## CoPd in R-3m
SevenNet-0 (machine-learned potential) results
unit cell volume (hexagonal axes): 163.5 Å³
number of atoms in the cell: 12

## tetragonal FeCoPt3Ni3 in P-4m2
GGA-PBEsol results
unit cell volume: 99.57 Å³
number of atoms in the cell: 8
volume per atom: 12.45 Å³